Calculated properties

Task: estimate the r2SCAN with HSE06 band edges result for ErBi on AlN(10-10) (remark: this method failed its lab check; 4f levels left out).
Answer: ΦBn 2.23 eV and ΦBp 3.38 eV

Q: What does r2SCAN+rVV10 with HSE06 band edges give for the Pt3Sn(111)–corundum-structured Al2O3(11−20) interface?
A: The ΦBn is 3.83 eV.